Simulation summary

formula	symmetry	case	functional	result
AsPS3	P21/c	sheet, 1 layer	PBE+D3(BJ)	cleavage energy E_cl 0.33 J/m2
monoclinic HgPdS2	P21/c	-	r2SCAN+rVV10	density 7.58 g/cc; E_hull (compound itself excluded from the hull) 8 meV atom⁻¹; E_coh 3.18 eV atom⁻¹
AsSI	Pna21	-	r2SCAN+rVV10	magnetic moment 0.00 Bohr magnetons per atom
monoclinic Mn2Fe3F15	C2	element: Mn	r2SCAN+U+V	mean Hubbard parameter U from r2SCAN linear-response calculations 6.30 eV; mean extended Hubbard parameter V for metal–ligand pairs (r2SCAN, linear response) 1.58 eV